We ran PBE on mercury (I4/mmm, tetragonal) (remark: doubtful) and found that its volume of the conventional unit cell (2 atoms) is 57.33 Å³.
We ran r²SCAN on HfTaN<sub>3</sub> (Pnma, orthorhombic) and found that its volume of the conventional unit cell (20 atoms) is 209.4 Å³.